First-principles data

crystal	space group	system	functional	remark	result
ScHfSn	P4/nmm	gap: HSE06, wavelength: 248, period: 100, width: 30, height: 150	PBEsol, with independent particles	-	film RI at 248 nm 2.33; Im(ñ) of the film at 248 nm 2.20
TiPd6Sb	P4/mmm	-	r²SCAN	-	heat of formation -0.50 eV atom⁻¹
Ta4Au	I4/m	-	DFT-LDA	-	density of electronic states g(E) within roughly 0.2 eV on either side of the Fermi level 0.833 states/eV per atom
In6WO12	R-3	Cl_O center, on the 18f position with (x, y, z) = (0.02, 0.18, 0.88)	r2SCAN with HSE06 band edges	further charges may be stable	(+/0) charge transition level above the VBM 3.51 eV
VSi2I6	C2/m	-	rVV10	-	heat of formation -0.55 eV atom⁻¹
FeNi24Ga7	Pm-3m	-	r²SCAN	-	heat of formation -0.26 eV atom⁻¹
YBiCu2O2Se2	P4mm	-	r²SCAN	-	highest electromechanical coupling k² in the thickness-shear mode 5.1 %; maximum effective transverse piezoelectric coefficient e_31,f 0.89 C/m2; (e_31,f²/ε)_max 2.4 GPa
β-(AlxGa1−x)2O3 (x = 0.625)/β-(AlxGa1−x)2O3 (x = 0.375) heterojunction, strained to β-Al0.75Ga1.25O3 (010)	-	-	a dielectric-dependent hybrid + SOC	this method failed a lab check: barrier for holes	valence-band edge of the first layer above that of the second layer -0.078 eV